With r2SCAN+rVV10 and r2SCAN, we obtain for BaSrZnAs2 (barium strontium zinc arsenide) in Cmc21 a largest longitudinal e of 1.12 C/m², a largest longitudinal d of 37.8 pC/N, a largest shear d of 51.2 pC/N, a size of hydrostatic d of 9.6 pC/N, a largest longitudinal g of 172 mV m/N and a largest thickness coupling k2 of 12.7 %.
Calculations on ferrielectric InCuP2S6 with r2SCAN+rVV10 and r2SCAN yield a largest longitudinal e of 0.33 C/m², a largest longitudinal d of 11.4 pC/N, a largest shear d of 11.3 pC/N, a size of hydrostatic d of 8.2 pC/N, a largest longitudinal g of 180 mV m/N and a largest thickness coupling k2 of 5.3 %.
Calculations on ZnS (zinc sulfide) in P3m1 with r²SCAN yield a largest longitudinal e of 0.16 C/m², a largest longitudinal d of 1.6 pC/N, a largest shear d of 2.7 pC/N, a size of hydrostatic d of 0.1 pC/N, a largest longitudinal g of 21.0 mV m/N and a largest thickness coupling k2 of 0.2 %.
Calculations on RbVO6S in P212121 with r²SCAN yield a largest longitudinal e of 0.03 C/m², a largest longitudinal d of 1.1 pC/N, a largest shear d of 5.2 pC/N, a size of hydrostatic d of 0.0 pC/N, a largest longitudinal g of 13.8 mV m/N and a largest thickness coupling k2 of 0.0 %.
With r2SCAN+U and HSE06, we obtain for RbVO(PO4) in P212121 a largest longitudinal e of 0.07 C/m², a largest longitudinal d of 1.5 pC/N, a largest shear d of 3.2 pC/N, a size of hydrostatic d of 0.0 pC/N, a largest longitudinal g of 32.4 mV m/N and a largest thickness coupling k2 of 0.1 %.
Calculations on Ag2GeO3 in Cmc21 with r²SCAN yield a largest longitudinal e of 1.69 C/m², a largest longitudinal d of 27.0 pC/N, a largest shear d of 31.3 pC/N, a size of hydrostatic d of 7.0 pC/N, a largest longitudinal g of 121 mV m/N and a largest thickness coupling k2 of 13.8 %.
With r²SCAN, we obtain for MgZn4O5 (magnesium zinc oxide) in P3m1 a largest longitudinal e of 1.37 C/m², a largest longitudinal d of 13.2 pC/N, a largest shear d of 17.5 pC/N, a size of hydrostatic d of 0.9 pC/N, a largest longitudinal g of 129 mV m/N and a largest thickness coupling k2 of 10.7 %.
Calculations on LaSiO3F in P-62c with r²SCAN yield a largest longitudinal e of 0.65 C/m², a largest longitudinal d of 8.0 pC/N, a largest shear d of 16.0 pC/N, a size of hydrostatic d of 0.0 pC/N, a largest longitudinal g of 68.1 mV m/N and a largest thickness coupling k2 of 2.2 %.
Calculations on BaB4O7 in Pmn21 with r²SCAN yield a largest longitudinal e of 0.41 C/m², a largest longitudinal d of 1.9 pC/N, a largest shear d of 3.3 pC/N, a size of hydrostatic d of 1.4 pC/N, a largest longitudinal g of 22.5 mV m/N and a largest thickness coupling k2 of 0.6 %.
Calculations on Na4MgSi2Se6 in C2 with r²SCAN yield a largest longitudinal e of 0.05 C/m², a largest longitudinal d of 1.6 pC/N, a largest shear d of 3.6 pC/N, a size of hydrostatic d of 0.3 pC/N, a largest longitudinal g of 17.3 mV m/N and a largest thickness coupling k2 of 0.1 %.